Calculated properties

When the Ni-Re compound Ni4Re in I4/m is calculated with PBEsol, the formation energy is -0.08 eV/atom. We ran r2SCAN with HSE06 band edges on the point defect V_Al in Al3 Ge2 O14 Sb1 Sr3 in P321 (growth conditions most conducive to defect formation) and found that its formation energy with Fermi level at valence band top (charge +3) is 1.96 eV, its formation energy with Fermi level at valence band top (charge +2) is 2.54 eV, its formation energy with Fermi level at valence band top (charge +1) is 3.97 eV, its formation energy with Fermi level at valence band top (charge 0) is 6.57 eV, its formation energy with Fermi level at valence band top (charge -1) is 8.36 eV and its formation energy with Fermi level at valence band top (charge -2) is 10.19 eV. When double perovskite Ca2AlTaO6 (absolute temperature 300 K) is calculated with r2SCAN, the cubic forces at classical thermal displacements percent of harmonic is 13, the four phonon percent of heat carrying phonons scattering is 6 and the tunnelling percent of conductivity is 9. When n-type carriers in In1 S1 Sb1 in C2/m is calculated with r2SCAN+SOC, the highest power factor over relaxation time (300 K) is 11 ×10¹⁰ W/(m K² s), the highest power factor over relaxation time (600 K) is 33 ×10¹⁰ W/(m K² s) and the highest power factor over relaxation time (900 K) is 56 ×10¹⁰ W/(m K² s).